Computed values

Y5ScN6 (space group C2/m) by HSE06+SOC => intrinsic electrical conductivity in the most conductive direction divided by the relaxation time at 600 K 0.00034 ×10¹⁸ per Ω m s, intrinsic electrical conductivity in the most conductive direction divided by the relaxation time at 900 K 0.019 ×10¹⁸ per Ω m s, σ/τ (no doping, second principal direction, T = 600 K) 0.00034 ×10¹⁸ per Ω m s, σ/τ (no doping, second principal direction, T = 900 K) 0.019 ×10¹⁸ per Ω m s, undoped electrical conductivity over relaxation time along the third principal axis at 600 K 0.00034 ×10¹⁸ per Ω m s, undoped electrical conductivity over relaxation time along the third principal axis at 900 K 0.019 ×10¹⁸ per Ω m s
Ac2MnScO6 (space group P4/mmm) by r²SCAN+U => worst-axis resistivity scaling figure of merit ρ0 × λ 314 ×10⁻¹⁶ Ω m², current spin polarization 100 %
GaAl6P4As3 (space group Imm2), Ge substituting for P (site 2 of 2), 1 in 8 by LDA (remark: doubtful) => M_tot per cell 0.101 Bohr magnetons, maximum local spin moment 0.017 Bohr magnetons
NiTaO4 (space group No. 13) by r²SCAN+U => formation enthalpy -2.20 eV per atom
HoAgS2 (space group No. 92) by r²SCAN => electron effective mass m* 0.61 m_e
SrCuAgGe2 (space group No. 119) by r²SCAN => optical absorption per unit volume of a small spherical particle in water between 400 and 700 nm 17 μm²/μm³, optical absorption per unit volume of a small spherical particle in water between 700 and 1350 nm 12 μm²/μm³
La5GaTe8 (space group No. 82) by r²SCAN+SOC (remark: The undoped crystal's own electrons and holes change the coefficient by 10 μV/K or more up to 10¹⁸ per cm³ at 900 K, and the second set's often at heavier doping and lower temperature too. Those values hang on the gap, and on giving electrons and holes the same relaxation time. r2SCAN usually makes a gap too narrow. HSE06 gives these bands a gap of 1.38 eV) => S_undoped(600 K) with DOS scattering -653 uV/K, S_undoped(900 K) with DOS scattering -352 uV/K
monolayer WSSe (S side down) on Nb2CS2 by r²SCAN+rVV10 => work of adhesion W_adh for rigid separation 0.360 J/m^2, monolayer–substrate separation 3.14 angstrom, contact work function 5.78 eV, vacuum level shift on adding the 2D layer -0.966 eV
Ca3In2Ge3 (space group Cmcm) by r²SCAN => interband imaginary permittivity ε″ at 0.5 eV 35, interband imaginary permittivity ε″ at 0.75 eV 33, interband imaginary permittivity ε″ at 1 eV 21, interband imaginary permittivity ε″ at 1.25 eV 20, interband imaginary permittivity ε″ at 1.5 eV 19, interband imaginary permittivity ε″ at 2 eV 25
Ba2InO3I (space group No. 129) by r²SCAN shifted to the HSE06 gap+SOC => long-wavelength limit of the optical refractive index n∞ 2.04, ion-clamped dielectric constant 4.15, real part of the complex refractive index at 589 nm 2.11, birefringence in the long-wavelength limit 0.030, Δn(589 nm) 0.047, lowest photon energy with direct absorption coefficient α_dir ≥ 1 μm⁻¹ 2.96 eV
m-zirconia, Al_Zr-Mg_Zr complex by r²SCAN (remark: the host may rearrange around Al_Zr–Mg_Zr(0); the host may rearrange around Al_Zr–Mg_Zr(-1)) => ε(1-/0) − Ev 0.25 eV
FeAs4 (space group No. 20) by r²SCAN => formation enthalpy -0.05 eV per atom